Simulation summary

NaLiHSiB3O8 (P21/c) / r2SCAN, at 300 K with vibrations / volume of the conventional unit cell 603.0 Å³ / number of atoms in the cell 60 / volume per atom 10.05 Å³
Hg₃Cs₂I₈ (Cm) / r2SCAN+rVV10 / volume of the conventional unit cell 1159 Å³ / number of formula units Z 2
Zn₂HgCd₃Se₆ (Cm) / Stillinger-Weber (force field) / conventional cell volume 624.5 Å³ / number of formula units Z 2
SnHfO₄ (C2/m) / DFT-PBE / cell volume V (24 atoms) 343.4 Å³
UCuBa₂O₆ (I4/mmm) / r2SCAN+U / volume of the conventional unit cell 297.6 Å³ / number of atoms in the cell 20 / volume per atom 14.88 Å³
Tl₂PdBr₅Cl (I4mm) / DFT-PBEsol / cell volume (18 atoms) 503.6 Å³ / volume per atom 27.98 Å³
Sc2NiAl3 (P63/mmc) / DFT-r2SCAN / volume of the conventional unit cell 199.3 Å³ / number of formula units Z 2
AlCuI₄ (P4̄2c) / DFT-HSE06 / unit-cell volume (Z = 2) 468.1 Å³
ordered Ta₀.₂₅Nb₀.₇₅Mn₂ (P1) / DFT-r2SCAN / conventional cell volume 174.5 Å³ / number of atoms in the cell 12
LuCsCl₃ (P6₃/mmc) / r2SCAN+rVV10 / unit-cell volume (Z = 2) 289.8 Å³
ZnFe₂W (Fm3̄m) / DFT-r2SCAN / volume of the unit cell (16 atoms) 207.2 Å³ / volume per atom 12.95 Å³
Sn₂Bi₂Te₅ (P3̄m1) / DFT-r2SCAN / cell volume V 312.1 Å³ / number of formula units Z 1 / volume per atom 34.68 Å³